DFT (r2SCAN) predicts that rhombohedral Ti₂PTe (space group R3m, no. 160) (remark: metallic, and in good metals electrons carry most of the heat) has a K/G of 1.62, a longitudinal elastic wave velocity (v_l) of 5.86 km/s, a shear-wave speed c_s of 3.41 km/s, a mean sound velocity v_m of 3.78 km/s, a Debye temperature of 427 K and a minimum lattice thermal conductivity of 1.0 W/(m·K). r2SCAN+SOC predicts that orthorhombic Ba₃InAs₃ (space group Cmce, no. 64) has a r²SCAN bandgap including SOC of 0.75 eV. DFT (r2SCAN) predicts that the (101) surface of HfVGe (space group I4/mmm) (ending in Ge over V and, on the other side, ending in Hf over V) has a mean surface energy γ of 2.62 J/m^2 and an azimuthally averaged mean surface stress (tensile > 0) of 2.3 N/m. DFT (r2SCAN) predicts that cubic LaPt₄Au (space group F4̄3m, no. 216) has a n(Au 5d) per atom summed over filled states of 9.7 and an occupied Au 5d band centre relative to E_F of -3.51 eV.